Computed values

potassium silver fluoride (KAg₅F₈) [P1] | DFT-r2SCAN | energy above hull: 28 meV/atom | cohesive energy: 3.08 eV/atom | density: 5.71 g/cm³
K₂PdTeS [Imm2] | r2SCAN+rVV10 | energy above hull: 36 meV/atom | cohesive energy: 3.35 eV/atom | density: 4.10 g/cm³ | formation energy with spin-orbit coupling: -0.967 eV/atom
potassium cobalt selenide (KCo₅Se₈) [C2/m] | DFT-r2SCAN | energy above hull: 21 meV/atom | cohesive energy: 3.63 eV/atom | density: 6.09 g/cm³
C16H18N2O3 [P21] | r2SCAN+rVV10 | energy above hull: 166 meV/atom | cohesive energy: 4.91 eV/atom | density: 1.42 g/cm³
cobalt(III) sulfide [P2₁/m] | DFT-r2SCAN | energy above hull: 59 meV/atom | cohesive energy: 4.12 eV/atom | density: 4.75 g/cm³ [measured: Co2S3 (phase not stated): density 4.8 g/cm³ (cubic crystals)]
CaNiOTe [P21/m] | DFT-r2SCAN | energy above hull: 198 meV/atom | cohesive energy: 4.47 eV/atom | density: 5.45 g/cm³ | formation energy with spin-orbit coupling: -1.506 eV/atom
Tl₃GeTe₃ [P1̄] | r2SCAN+rVV10 | energy above hull: 0.0 meV/atom | cohesive energy: 2.95 eV/atom | density: 7.51 g/cm³ | formation energy with spin-orbit coupling: -0.234 eV/atom [measured: density 7.68 g/cm³ (triclinic, X-ray density)]
potassium lanthanum scandium sulfide (K₄La₃ScS₈) [R3̄m] | r2SCAN+rVV10 | energy above hull: 32 meV/atom | cohesive energy: 4.96 eV/atom | density: 3.33 g/cm³
K2FeCl5·H2O [Pnma] | r2SCAN+U | energy above hull: 0.0 meV/atom | density: 2.33 g/cm³ [measured: density 2.372 g/cm³ (erythrosiderite)]
BaLaCuTeS₂ [Cmcm] | r2SCAN+rVV10 | energy above hull: 66 meV/atom | cohesive energy: 5.01 eV/atom | density: 5.03 g/cm³ | formation energy with spin-orbit coupling: -1.799 eV/atom
cesium rhodium chloride (Cs₃RhCl₇) [P4/mbm] | r2SCAN+rVV10 | energy above hull: 32 meV/atom | cohesive energy: 3.25 eV/atom | density: 3.64 g/cm³
cesium niobium sulfide (Cs₃Nb₂S₁₁) [P2₁/c] | r2SCAN+rVV10 | energy above hull: 0.0 meV/atom | cohesive energy: 4.15 eV/atom | density: 3.34 g/cm³
cesium tetrathiomolybdate [Pnma] | r2SCAN+rVV10 | energy above hull: 0.0 meV/atom | cohesive energy: 4.03 eV/atom | density: 3.55 g/cm³
CuMn₂Fe₃(PO₄)₆ [P1] | r2SCAN+U | energy above hull: 75 meV/atom | density: 3.56 g/cm³
CuNpBr6 [C2] | r2SCAN+U+rVV10 | energy above hull: 33 meV/atom | density: 5.08 g/cm³
lithium cobalt bromide (LiCoBr₃) [Ama2] | r2SCAN+U+rVV10 | energy above hull: 51 meV/atom | density: 3.69 g/cm³
bismuth magnesium iron oxide (BiMg₂FeO₆) [R3] | r2SCAN+U | energy above hull: 21 meV/atom | density: 6.11 g/cm³ | formation energy with spin-orbit coupling: -1.958 eV/atom
barium thulium copper oxide (Ba₂TmCu₃O₆) [P4/mmm] | DFT-r2SCAN (remark: 4f levels left out) | energy above hull: 0.0 meV/atom | density: 6.97 g/cm³ | net moment without 4f moments: 0.00 μB per formula unit
ordered TcSe₀.₅S₁.₅ [P1̄] | r2SCAN+rVV10 | energy above hull: 5 meV/atom | cohesive energy: 4.91 eV/atom | density: 5.44 g/cm³
thallium silver strontium fluoride (TlAgSrF₆) [P4₂nm] | DFT-r2SCAN | energy above hull: 80 meV/atom | cohesive energy: 3.86 eV/atom | density: 5.37 g/cm³ | formation energy with spin-orbit coupling: -2.504 eV/atom
C₂₀H₁₂Cl₂N₂Pd [P1̄] | r2SCAN+rVV10 | energy above hull: 333 meV/atom | cohesive energy: 5.31 eV/atom | density: 1.80 g/cm³
YBiO₂S [P2₁/m] | DFT-r2SCAN | energy above hull: 50 meV/atom | cohesive energy: 5.26 eV/atom | density: 6.54 g/cm³ | formation energy with spin-orbit coupling: -2.168 eV/atom
CsGeClF₂ [P2₁/m] | r2SCAN+rVV10 | energy above hull: 61 meV/atom | cohesive energy: 3.90 eV/atom | density: 3.71 g/cm³
strontium magnesium zinc fluoride (SrMg₂ZnF₈) [Cmmm] | DFT-r2SCAN | energy above hull: 92 meV/atom | cohesive energy: 4.68 eV/atom | density: 3.78 g/cm³